DFT results

SmS2 (samarium disulfide) (No. 14) | rVV10 | smallest separation between any samarium atom and another atom: 2.844 Å